DFT results

tetragonal lithium sodium copper oxide LiNa₂CuO₂ in I4/mmm
functional: HSE06+BSE
E_B of the lowest-lying direct exciton: 1.335 eV
photon energy of the first optically allowed exciton resonance: 3.016 eV

RaAc2PtO5 in P4/mbm, at 600 K
functional: r2SCAN meta-GGA
intragranular κ_lat along the a axis (grain size 100 nm): 1.4 W/mK
phonon thermal conductivity in the b direction inside one 100 nm grain: 1.4 W/mK
phonon thermal conductivity in the c direction inside one 100 nm grain: 1.4 W/mK